Computed values

[r2SCAN] La5RhGe2 in Pbam: ΔE_hull = 13 meV per atom, cohesive energy (E_coh) = 4.92 eV atom⁻¹, density of states at the Fermi level = 0.68 per eV per atom, γ_bare = 12.88 mJ/(mol K²), density = 6.69 g/cm3
[r2SCAN] hexagonal Rh₄Mg₁₂Ca₃ in P6₃/mmc, #194: ΔE_hull = 8 meV per atom, cohesive energy (E_coh) = 2.88 eV atom⁻¹, density of states at the Fermi level = 0.47 per eV per atom, γ_bare = 21.3 mJ/(mol K²), density = 3.47 g/cm3